Within GGA-PBEsol, tetragonal Al2 Co1 Mo1 [P4/mmm, #123] (remark: not the ground state; doubtful) is found to have an elastic Debye temperature θ<sub>D</sub> of 487.9 K.